Calculated properties

| crystal | space group | theory | r2SCAN-calculated ε$_{inf}$ |
|---|---|---|---|
| Rb$_2$CaCdF$_6$ | Pmc2$_1$ | DFT-r2SCAN | 2.19 |
| Ag$_4$(SO$_4$)Te | P2$_1$3 | DFT-r2SCAN | 6.35 |
| ZrNbO$_4$F | P222$_1$ | DFT-r2SCAN | 4.27 |
| Ca3N2 | R-3c | DFT-r2SCAN | 6.01 |
| CaLuB$_3$O$_7$ | Cmm2 | DFT-r2SCAN | 3.30 |
| BiMg2O2(PO4) | Cmcm | DFT-r2SCAN | 3.31 |
| M-erbium tantalate | - | DFT-r2SCAN | 4.33 |
| Li$_9$MoN$_5$ | I-4 | DFT-r2SCAN | 4.81 |
| Li$_2$CuPSe$_4$ | I-4 | DFT-r2SCAN | 6.37 |